First-principles data

- BAlSb2 (space group R3m, no. 160): DFT-PBEsol unit-cell volume (hexagonal axes, 12 atoms) 281.4 Å³
- HfZr7C4P (space group R3m, no. 160): DFT-HSE06 volume of the unit cell (hexagonal axes, Z = 3) 664.7 Å³
- Nb25S48 (space group Cm): DFT-r2SCAN unit cell volume 2926 Å³, number of formula units Z 2
- IrPt3Ge4 (space group Pm): DFT-PBEsol unit cell volume (8 atoms) 127.2 Å³
- Au2ZnAl (space group Cm, no. 8): DFT-r2SCAN volume of the unit cell 128.8 Å³, number of atoms in the cell 8
- MgBeGe2P4 (space group I-4, no. 82): DFT-PBEsol unit cell volume (16 atoms) 312.6 Å³, volume per atom 19.53 Å³
- Ba2EuSbO6 (space group Fm-3m): revPBE+D3 volume of the conventional unit cell 622.0 Å³, number of atoms in the cell 40
- Ag2As2O7 (space group Fd-3m): DFT-r2SCAN cell volume (88 atoms) 919.6 Å³
- Ta3W3N4 (space group P4mm): r2SCAN+SOC cell volume V (Z = 1) 116.2 Å³, volume per atom 11.62 Å³
- AgPb2Hg2O6 (space group C2/m, no. 12): DFT-r2SCAN conventional cell volume 407.9 Å³, number of atoms in the cell 22
- B2 TiOs: DFT-PBE unit-cell volume (2 atoms) 29.62 Å³
- Bi3WO7 (space group C2): r2SCAN+U volume of the conventional unit cell (44 atoms) 653.4 Å³, volume per atom 14.85 Å³
- WGaBr6 (space group F-43m, no. 216): PET-MAD-S 1.6 (machine-learned potential) unit cell volume (32 atoms) 1046 Å³
- Hf2SnO6 (space group P2_1/c, no. 14): DFT-r2SCAN unit-cell volume (Z = 4) 419.8 Å³
- Pd3Ni3Ge2Si2 (space group Cm, no. 8): DFT-r2SCAN conventional cell volume 281.7 Å³, number of atoms in the cell 20
- TaWN2 (space group P3m1): DFT-PBEsol cell volume V (4 atoms) 49.02 Å³